formula; space group; system; method; remark; result; experimental value
Chevrel-phase SnMo6Se8; -; -; r2SCAN; -; compression modulus 64 GPa; -
KSbF5; Cm; -; r2SCAN shifted to the HSE06 gap; -; "RI (long-wavelength limit) 1.46; ε∞ 2.13; refractive index at 589 nm 1.47; long-wavelength birefringence 0.031; refractive-index anisotropy at 589 nm 0.034; Abbe number (νd) 51"; -
tetragonal Au1 Cu2 Ga1; P4/mmm; -; r2SCAN; -; "average net Bader charge per Cu atom 0.14 e; average net Bader charge per Au atom -0.73 e; average net Bader charge per Ga atom 0.45 e"; -
CuAu-ordered GaAs0.5P0.5; P-4m2; n-type conduction; PBEsol on HSE06 bands; -; "carrier drift mobility (300 K) 490 cm²/Vs; density-of-states-weighted mobility at room temperature 110 cm²/Vs; diffusivity at room temperature 13 cm²/s; momentum scattering time (300 K) 100 fs; acoustic phonon contribution to resistivity (to the nearest 5%) 20; conductivity effective mass at room temperature 0.36 m_e"; -
tetragonal ordered Mg0.5Hg0.25Cd0.25S; I-42m; -; r2SCAN shifted to the HSE06 gap; -; "RI (long-wavelength limit) 2.22; ε∞ 4.93; refractive index at 589 nm 2.36; long-wavelength birefringence 0.003; refractive-index anisotropy at 589 nm 0.013; direct absorption edge (α = 1 μm⁻¹) 2.61 eV"; -
trigonal H6 Na2 O6 Pt1; P-3; -; r2SCAN+rVV10; -; C15 4.2 GPa; -
rhombohedral Ca1 Nb1 O3; R3c; -; HSE06; -; calculated bandgap 0.00 eV; -
orthorhombic Ag1 Cd2 Mg1; Pmmn; -; r2SCAN; -; "free-carrier plasma frequency 7.44 eV; rms electron group velocity at EF 12.8 ×10⁵ m/s; ρλ 11.8 ×10⁻¹⁶ Ω m²; plasma frequency along the direction where it is lowest 6.99 eV; largest principal value of ωp 7.71 eV; ρ0λ along the best axis 11.1 ×10⁻¹⁶ Ω m²"; -
orthorhombic Ga20 O48 Sb1 Y11; F222; -; r2SCANh; -; ΔEf -2.75 eV/atom; -
hexagonal In2 La3 Mg3 Pt1; P-62m; -; r2SCAN; -; "bare conduction-electron plasma energy Ep 2.48 eV; energy of the lowest plasmon mode 11.61 eV; plasmonic quality factor −ε1/ε2 at 633 nm 0.04; solar absorptivity of the opaque material 43 %; daylight transmission at 10 nm thickness 25 %; bandwidth of hyperbolic dispersion 0.00 eV"; -
hexagonal In1 Lu2(10-10) slab; P6_3/mmc; terminated by a half-occupied layer of Lu, with LuIn beneath; r2SCAN; -; mean of the two principal surface stresses (tension positive) 0.7 N/m; -
orthorhombic Fe1 O6 Tl3; Cmc2_1; -; r2SCAN; -; magnetic moment per atom 0.00 μB per atom; -
orthorhombic Pt1 S1 Sn1; Pca2_1; -; HSE06; -; "a-axis length 6.134 Å; unit-cell edge length b 6.143 Å; c-axis lattice parameter 6.110 Å; D_calc 9.977 g/cm³; mean NN distance 2.484 Å; shortest interatomic distance 2.472 Å"; Pt1 S1 Sn1 (orthorhombic): density = 10.06 g/cm³ (X-ray density)
monoclinic Ba2 Bi2 Cu1 F14 Zn1; C2/c; -; r2SCAN+U; -; "occupation n_5p per Ba atom 6.0; centre of gravity of the occupied Ba 5p states with respect to the top of the valence band -9.64 eV; occupation n_6s per Bi atom 1.9; centre of gravity of the occupied Bi 6s states with respect to the top of the valence band -6.92 eV; occupation n_6p per Bi atom 1.0; centre of gravity of the occupied Bi 6p states with respect to the top of the valence band -3.80 eV"; -
monoclinic Ga2 In1 Te3; C2/m; -; PET-OMAD-S+D3(BJ) (machine-learned potential); without LO-TO splitting; top zone-centre optical mode 259 cm^-1; -
tetragonal As1 Fe2; P4/nmm; -; revTPSS; -; "a-axis length 3.513 Å; c-axis lattice parameter 5.955 Å"; a = 3.634, c = 5.985 Å (Cu2Sb type)